First-principles data

According to r2SCAN, the Ba-Rh-Al compound BaRh2Al3 (Cmcm) has a bulk modulus of 99 GPa.